{"formula": "trigonal ZrSiC2", "sg": "P3m1, #156", "xc": "PET-OMat-S (machine-learned potential)", "volume of the unit cell [Å³]": 161.6, "number of formula units Z": 3, "volume per atom [Å³]": 13.47}
{"formula": "SrGa2ZrO6", "sg": "R32", "xc": "MACE-MPA-0 (machine-learned potential)", "unit cell volume (hexagonal axes) [Å³]": 344.9, "number of atoms in the cell": 30, "volume per atom [Å³]": 11.50}
{"formula": "orthorhombic PtMo4B4", "sg": "P222_1, #17", "xc": "DFT-PBE", "cell volume V [Å³]": 198.7, "number of atoms in the cell": 18}
{"formula": "tetragonal GaAgI4", "sg": "I-4, #82", "xc": "DFT (r2SCAN)", "unit cell volume [Å³]": 495.1, "number of atoms in the cell": 12}
{"formula": "trigonal Mg5La3Ca", "sg": "P-3m1, #164", "xc": "DFT (r2SCAN)", "unit cell volume [Å³]": 2186, "number of atoms in the cell": 72, "volume per atom [Å³]": 30.36}
{"formula": "AuSe", "sg": "C2/c", "xc": "TM", "volume of the unit cell [Å³]": 173.0, "number of atoms in the cell": 8}
{"formula": "trigonal K2ZrP2O8", "sg": "P-3, #147", "xc": "DFT (r2SCAN)", "unit cell volume (13 atoms) [Å³]": 209.7}
{"formula": "PbNbO3", "sg": "Pm-3m", "xc": "MACE-MPA-0 (machine-learned potential)", "conventional cell volume (Z = 1) [Å³]": 69.75, "volume per atom [Å³]": 13.95}